| crystal | symmetry | case | functional | remark | result |
|---|---|---|---|---|---|
| 2H-GaCuO2 | - | electrons | HSE06 with spin–orbit coupling | - | (PF/τ)_max (300 K) 2.8 ×10¹⁰ W/(m K² s); (PF/τ)_max (600 K) 8.3 ×10¹⁰ W/(m K² s) |
| ordered BaZr0.25Ti0.75O3 | R-3m | electrons | r2SCAN with spin–orbit coupling | - | (PF/τ)_max (900 K) 27 ×10¹⁰ W/(m K² s) |
| Ag9BS6 | P1 | electrons | HSE06 with spin–orbit coupling | - | (PF/τ)_max (300 K) 1.8 ×10¹⁰ W/(m K² s); (PF/τ)_max (600 K) 4.8 ×10¹⁰ W/(m K² s); (PF/τ)_max (900 K) 8.3 ×10¹⁰ W/(m K² s) |
| ordered SnTe0.2Se0.8 | C2/m | holes | r2SCAN with spin–orbit coupling | The undoped crystal's own electrons and holes change the coefficient by 10 μV/K or more up to 10¹⁸ per cm³ at 300 K, up to 10¹⁹ at 600 K and up to 10²⁰ at 900 K, and the second set's often at heavier doping and lower temperature too. Those values, of which some even have their sign reversed, hang on the gap, and on giving electrons and holes the same relaxation time. r2SCAN usually makes a gap too narrow. HSE06 gives these bands a gap of 0.14 eV | maximum S²σ/τ at room temperature for abs(S) ≥ 100 μV/K 12 ×10¹⁰ W/(m K² s); maximum S²σ/τ at 600 K for abs(S) ≥ 100 μV/K 53 ×10¹⁰ W/(m K² s) |
| AlCu2BS4 | I-4 | electrons | r2SCAN with spin–orbit coupling | - | (PF/τ)_max (300 K) 9.9 ×10¹⁰ W/(m K² s); (PF/τ)_max (600 K) 29 ×10¹⁰ W/(m K² s); (PF/τ)_max (900 K) 52 ×10¹⁰ W/(m K² s) |
| ScMg2SbO6 | R3 | electrons | HSE06 with spin–orbit coupling | - | (PF/τ)_max (300 K) 6.2 ×10¹⁰ W/(m K² s); (PF/τ)_max (600 K) 16 ×10¹⁰ W/(m K² s); (PF/τ)_max (900 K) 26 ×10¹⁰ W/(m K² s) |
| ordered LiTa0.5Nb0.5O3 | R3 | electrons | HSE06 with spin–orbit coupling | - | (PF/τ)_max (300 K) 33 ×10¹⁰ W/(m K² s); (PF/τ)_max (600 K) 66 ×10¹⁰ W/(m K² s); (PF/τ)_max (900 K) 78 ×10¹⁰ W/(m K² s) |
| ZrPN3 | C2/c | electrons | r2SCAN with spin–orbit coupling | - | (PF/τ)_max (300 K) 14 ×10¹⁰ W/(m K² s); (PF/τ)_max (600 K) 26 ×10¹⁰ W/(m K² s); (PF/τ)_max (900 K) 34 ×10¹⁰ W/(m K² s) |
| AgHoTe2 | P-42_1m | holes | HSE | - | (PF/τ)_max (300 K) 7.5 ×10¹⁰ W/(m K² s); (PF/τ)_max (600 K) 29 ×10¹⁰ W/(m K² s); (PF/τ)_max (900 K) 60 ×10¹⁰ W/(m K² s) |
| AgCNH2S2 | I-42d | electrons | r2SCAN with spin–orbit coupling | - | (PF/τ)_max (300 K) 6.8 ×10¹⁰ W/(m K² s); (PF/τ)_max (600 K) 16 ×10¹⁰ W/(m K² s); (PF/τ)_max (900 K) 21 ×10¹⁰ W/(m K² s) |
| CrSr2O5 | C2/m | electrons | r2SCAN with spin–orbit coupling | The undoped crystal's own electrons and holes change the coefficient by 10 μV/K or more up to 10¹⁸ per cm³ at 600 K and up to 10¹⁹ at 900 K, and the second set's often at heavier doping and lower temperature too. Those values, of which some even have their sign reversed, hang on the gap, and on giving electrons and holes the same relaxation time. r2SCAN usually makes a gap too narrow. HSE06 gives these bands a gap of 2.13 eV; The electrons are so heavy that they may hop rather than move in bands, which the calculation assumes | (PF/τ)_max (300 K) 9.5 ×10¹⁰ W/(m K² s); (PF/τ)_max (600 K) 9.7 ×10¹⁰ W/(m K² s); (PF/τ)_max (900 K) 8.3 ×10¹⁰ W/(m K² s) |
| GaRh2Nb2Sb | I-42d | electrons | r2SCAN with spin–orbit coupling | The undoped crystal's own electrons and holes change the coefficient by 10 μV/K or more up to 10¹⁸ per cm³ at 600 K and up to 10¹⁹ at 900 K, and the second set's often at heavier doping and lower temperature too. Those values hang on the gap, and on giving electrons and holes the same relaxation time. HSE06 gives these bands a gap of 0.91 eV | (PF/τ)_max (300 K) 7.2 ×10¹⁰ W/(m K² s); (PF/τ)_max (600 K) 19 ×10¹⁰ W/(m K² s); (PF/τ)_max (900 K) 30 ×10¹⁰ W/(m K² s) |
| rhombohedral NdOF | R-3m | electrons | HSE | - | (PF/τ)_max (300 K) 18 ×10¹⁰ W/(m K² s); (PF/τ)_max (600 K) 33 ×10¹⁰ W/(m K² s); (PF/τ)_max (900 K) 44 ×10¹⁰ W/(m K² s) |
| InN2H5F2 | P2_1/c | holes | HSE06 with spin–orbit coupling | - | (PF/τ)_max (300 K) 11 ×10¹⁰ W/(m K² s); (PF/τ)_max (600 K) 16 ×10¹⁰ W/(m K² s); (PF/τ)_max (900 K) 16 ×10¹⁰ W/(m K² s) |
| Ba6Te5Se | C2/m | electrons | HSE06 with spin–orbit coupling | - | (PF/τ)_max (300 K) 10 ×10¹⁰ W/(m K² s); (PF/τ)_max (600 K) 27 ×10¹⁰ W/(m K² s); (PF/τ)_max (900 K) 44 ×10¹⁰ W/(m K² s) |
| Ca3Ge2P4 | P21/c | holes | HSE06 with spin–orbit coupling | - | maximum S²σ/τ at 600 K for abs(S) ≥ 100 μV/K 7.8 ×10¹⁰ W/(m K² s); maximum S²σ/τ at 900 K for abs(S) ≥ 100 μV/K 14 ×10¹⁰ W/(m K² s) |